Computed values

Ag3SnTe4 [I-42m] was studied in r2SCAN+rVV10, where its average Bader volume of Ag equals 24.9 Å^3, its average Bader volume of Sn equals 26.6 Å^3 and its average Bader volume of Te equals 38.9 Å^3.

Ba2Rh5Ge4 [Fmmm] was studied in r2SCAN, where its average Bader volume of Ba equals 24.7 Å^3, its average Bader volume of Rh equals 20.2 Å^3 and its average Bader volume of Ge equals 17.1 Å^3.

Within r2SCAN+rVV10, C10H4Cl6N2 [C2/c] is found to have an average Bader volume of C of 9.3 Å^3, an average Bader volume of H of 5.6 Å^3, an average Bader volume of N of 14.3 Å^3 and an average Bader volume of Cl of 27.6 Å^3.

Within r2SCAN, CaLaAu [P-62m] is found to have an average Bader volume of Ca of 15.7 Å^3, an average Bader volume of La of 28.9 Å^3 and an average Bader volume of Au of 43.7 Å^3.

GdRh2In [P4/mmm] was studied in r2SCAN, where its average Bader volume of Gd equals 15.1 Å^3, its average Bader volume of Rh equals 20.0 Å^3 and its average Bader volume of In equals 17.4 Å^3.

CoFeS4 [P21/c] was studied in r2SCAN, where its average Bader volume of Co equals 9.7 Å^3, its average Bader volume of Fe equals 9.3 Å^3 and its average Bader volume of S equals 15.7 Å^3.

CaMnOSe [Pnma] was studied in r2SCAN, where its average Bader volume of Ca equals 13.3 Å^3, its average Bader volume of Mn equals 13.6 Å^3, its average Bader volume of O equals 16.1 Å^3 and its average Bader volume of Se equals 35.0 Å^3.

Within r2SCAN, CeMn4Al8 [I4/mmm] is found to have an average Bader volume of Ce of 20.4 Å^3, an average Bader volume of Mn of 17.7 Å^3 and an average Bader volume of Al of 14.3 Å^3.

YRh3In2 [P-3m1] was studied in r2SCAN, where its average Bader volume of Y equals 13.2 Å^3, its average Bader volume of Rh equals 19.7 Å^3 and its average Bader volume of In equals 16.2 Å^3.

AgIn12Bi6 [R-3] was studied in r2SCAN+rVV10, where its average Bader volume of Ag equals 21.6 Å^3, its average Bader volume of In equals 27.0 Å^3 and its average Bader volume of Bi equals 34.3 Å^3.

Within r2SCAN, Sr2CoAsN [P4/mmm] is found to have an average Bader volume of Sr of 18.6 Å^3, an average Bader volume of Co of 18.2 Å^3, an average Bader volume of As of 36.2 Å^3 and an average Bader volume of N of 15.2 Å^3.

Ba6CuAu3 [P21/m] was studied in r2SCAN, where its average Bader volume of Ba equals 40.4 Å^3, its average Bader volume of Cu equals 39.0 Å^3 and its average Bader volume of Au equals 44.8 Å^3.